Computed values

Pd7AgAu4 in P-1 was studied in r2SCAN meta-GGA, where its average Bader volume of Pd equals 15.3 Å3, its average Bader volume of Ag equals 15.0 Å3 and its average Bader volume of Au equals 17.2 Å3.